Computed values

Q: What does r2SCAN meta-GGA give for In₂MgP₂ [No. 194]?
A: The energy above hull is 58 meV/atom, the cohesive energy is 3.07 eV/atom, the states at Fermi level is 0.05 per eV per atom, the unenhanced Sommerfeld coefficient is 0.55 mJ/(mol K²) and the density is 4.60 g/cm³.

Task: estimate the r2SCAN+rVV10 result for VAg₂Cs₂Te₄ [No. 21].
Answer: energy above hull 10 meV/atom, cohesive energy 3.23 eV/atom, states at Fermi level 0.23 per eV per atom, unenhanced Sommerfeld coefficient 4.86 mJ/(mol K²), density 5.49 g/cm³ and formation energy with spin-orbit coupling -0.683 eV/atom

Task: estimate the r2SCAN meta-GGA result for Sn₃FeSr [No. 107].
Answer: energy above hull 170 meV/atom, cohesive energy 3.44 eV/atom, states at Fermi level 0.58 per eV per atom, unenhanced Sommerfeld coefficient 6.80 mJ/(mol K²), density 6.42 g/cm³ and formation energy with spin-orbit coupling -0.193 eV/atom

Q: What does r2SCAN meta-GGA give for Fe₈Mn₄Y [No. 139]?
A: The energy above hull is 182 meV/atom, the cohesive energy is 4.04 eV/atom, the states at Fermi level is 0.76 per eV per atom, the unenhanced Sommerfeld coefficient is 23.1 mJ/(mol K²) and the density is 7.12 g/cm³.

Q: What does r2SCAN meta-GGA give for SnBa₂Ge [No. 11]?
A: The energy above hull is 14 meV/atom, the cohesive energy is 3.57 eV/atom, the states at Fermi level is 0.25 per eV per atom, the unenhanced Sommerfeld coefficient is 2.32 mJ/(mol K²), the density is 5.29 g/cm³ and the formation energy with spin-orbit coupling is -0.770 eV/atom.

Task: estimate the r2SCAN meta-GGA result for AuV₃C [No. 221].
Answer: energy above hull 23 meV/atom, cohesive energy 5.39 eV/atom, states at Fermi level 0.31 per eV per atom, unenhanced Sommerfeld coefficient 3.70 mJ/(mol K²), density 9.30 g/cm³ and formation energy with spin-orbit coupling -0.399 eV/atom

Q: What does r2SCAN meta-GGA give for PtRuAs₆ [No. 12]?
A: The energy above hull is 0.0 meV/atom, the cohesive energy is 4.06 eV/atom, the states at Fermi level is 0.005 per eV per atom, the unenhanced Sommerfeld coefficient is 0.088 mJ/(mol K²), the density is 7.94 g/cm³ and the formation energy with spin-orbit coupling is -0.410 eV/atom.

Q: What does r2SCAN+rVV10 give for Zr₂InS₄ [No. 10]?
A: The energy above hull is 43 meV/atom, the cohesive energy is 5.35 eV/atom, the states at Fermi level is 0.35 per eV per atom, the unenhanced Sommerfeld coefficient is 5.74 mJ/(mol K²) and the density is 4.01 g/cm³.